Calculated properties

formula; symmetry; functional; hole mass within layers [m_e]; hole density of states mass [m_e]; effective density of valence states at 300 K [per cm³]; distance to the next valence band of its spin [eV]; distance to the valence top of the other spin [eV]
NiV2F12; P-1; r²SCAN+U+rVV10; 9.4; 9.1; 6.9e+20; 0.01; 0.30
monoclinic CuMg5Cl12; C2/m; r²SCAN+rVV10; 18; 11; 9.7e+20; 0.92; 0.38